DFT results

When SrVP₂O₈ in P1̄ is calculated with r2SCAN+U, the atomic volume is 13.4 Å³/atom.

We ran HSE06 hybrid DFT on Pt2Au3 in R-3m (-2% biaxial strain in the (0001) plane) and found that its atomic volume is 16.1 Å³/atom.

We ran r2SCAN meta-GGA on ZnPtNi₂ in I4/mmm and found that its atomic volume is 12.4 Å³/atom.

We ran r2SCAN meta-GGA on InZnMn₄N₂ in P6̄m2 and found that its atomic volume is 13.3 Å³/atom.